First-principles data

C14H22 in P21/c / r2SCAN+rVV10 / effective hole mass parallel to b: 2.4 m0 / m* of holes at 6° from the c-axis: 2.8 m0 / mh at 6° to the (100) plane normal: 12 m0
C2LaO6Tl in C2/c / r²SCAN / hole effective mass mh* at 20° from the (001) normal: 1.7 m0 / effective hole mass parallel to b: 9.1 m0 / hole effective mass mh* at 20° from [100]: 11 m0
In4SnTe7 in Pmn21 / r2SCAN+rVV10 / a-axis hole mass mh,a: 0.85 m0 / m*h,∥c: 0.87 m0 / effective hole mass parallel to b: 14 m0
C19H24N4O3 in P1 / r2SCAN+rVV10 / effective mass of holes in the [1−10] direction: 2.2 m0
BiLaLi2Se4 in P2/m / r2SCAN+rVV10 / hole effective mass at 11° from [10−1]: 0.19 m0 / hole effective mass at 14° from [101]: 0.61 m0 / effective hole mass parallel to b: 1.0 m0
C18H28N4O8 in P-1 / r2SCAN+rVV10 / hole effective mass mh* at 17° from [010]: 6.8 m0 / mh at 20° to the (100) plane normal: 12 m0 / hole effective mass at 16° from [1−11]: 24 m0
Tb(OH)2Br in P21/m / r2SCAN+rVV10 / hole effective mass mh* at 3° from [100]: 0.62 m0 / effective hole mass parallel to b: 2.8 m0 / hole effective mass mh* at 3° from the (001) normal: 9.4 m0
Na3TlRh2O6 in C2/m / r²SCAN / hole effective mass mh* at 2° from [100]: 2.5 m0 / effective hole mass parallel to b: 3.0 m0 / hole effective mass mh* at 2° from the (001) normal: 13 m0